Calculated properties

| Crystal | Symmetry | Theory | Result |
|---|---|---|---|
| lanthanum oxytelluride | I4/mmm | DFT-r2SCAN | lowest zone-center optical phonon frequency (negative if imaginary) 72.57 cm^-1; mean phonon thermal conductivity κph at a temperature of 300 K 8.647 W/(m K); κL perpendicular to c at room temperature 10.69 W/(m K); c-axis lattice thermal conductivity at room temperature 4.552 W/(m K); isotropic average of the lattice thermal conductivity tensor at room temperature in the absence of isotopic disorder 8.886 W/(m K) |
| Li4RhSnO6 | C2 | DFT-r2SCAN | E above hull 12 meV atom⁻¹; atomization energy per atom 4.48 eV atom⁻¹; density ρ 5.03 g/cm3; E_form (SOC) -1.811 eV atom⁻¹ |
| Mg2Pd2Ga | C2/c | DFT-r2SCAN | per-atom electron population of the occupied Pd(4d) states 9.5; occupied Pd 4d band center relative to the Fermi level -3.36 eV; per-atom electron population of the occupied Ga(4s) states 1.4; occupied Ga 4s band center relative to the Fermi level -6.46 eV; per-atom electron population of the occupied Ga(4p) states 2.8; occupied Ga 4p band center relative to the Fermi level -3.12 eV |
| ZrS2 on MoSSe | - | r2SCAN+rVV10 | interlayer binding energy 15.7 meV Å⁻²; van der Waals gap 3.43 Å; potential step due to the interface dipole 0.0973 eV |